With r2SCAN, we obtain for NaH (space group Fm-3m) a ΔHf of -0.3 eV per atom. In the lab, NaH (Fm-3m) shows a formation enthalpy of -56.3 kJ/mol (rock-salt, 298 K).
Calculations on Al5GaSb3As3 (space group P3m1) with r2SCAN yield a lowest optical phonon frequency at Γ (imaginary shown as negative) of 36.71 cm⁻¹, a directionally averaged lattice thermal conductivity κL at 300 K of 30.18 W/(m·K), a lattice thermal conductivity perpendicular to the c axis at 300 K of 35.31 W/(m·K) and an orientation-averaged phonon thermal conductivity at 300 K for isotopically pure material of 30.75 W/(m·K).
With PET-OMat-S (machine-learned potential), we obtain for PtRhMo2 (space group Pmmm) a lowest optical phonon frequency at Γ (imaginary shown as negative) of 113.0 cm⁻¹.
With LDA, we obtain for ordered RbNaCdTe1.5Se0.5 (space group Pm) (remark: doubtful: it includes the strain energy of another functional's geometry) a ΔHf of -0.8 eV per atom.
Calculations on Ca2Pt4P3 (space group I-4m2) with r2SCAN yield a ΔHf of -1.1 eV per atom.
Calculations on PdS2O7 (space group P21/c) with r2SCAN shifted to the HSE06 gap yield a direct absorption onset at α = 1 μm⁻¹ of 3.08 eV, a calculated absorption onset energy minus bandgap of 0.06 eV, a direct absorption onset at α = 10 μm⁻¹ of 3.79 eV, an α_direct at λ = 589 nm of 0.00 per μm and an ideal PCE at 0.5 μm absorber thickness (direct transitions only) of 2.6 %.
With HSE06, we obtain for Y on Hf's site next to Zr on Hf's site in HfO2 (space group Pca21) (remark: the host may rearrange around Y_Hf(+1)) a pairing energy (Fermi level at the host's own trapped hole's level, > 0 is attractive) of 0.02 eV.
With r2SCAN, we obtain for TlCuPaS4 (space group P21/m) a reflectance at a wavelength of 450 nm of 29 %, a reflectance at a wavelength of 550 nm of 40 %, a reflectance at a wavelength of 633 nm of 40 % and a reflectance at a wavelength of 650 nm of 39 %.